DFT results

zirconium ruthenium palladium antimonide (Zr2RuPdSb2) (space group I-42d, No. 122)
functional: r2SCAN meta-GGA
high-frequency dielectric constant: 16.6
ε_ion: 7.55
refractive index: 4.07
birefringence Δn: 0.024
reflectivity below the band gap: 0.367
α_el: 25.4 Å³ per formula unit

BaSn2O3 (space group C2/c)
functional: HSE06 hybrid DFT
high-frequency dielectric constant: 5.11
refractive index: 2.26
birefringence Δn: 0.127
reflectivity below the band gap: 0.149
α_el: 17.3 Å³ per formula unit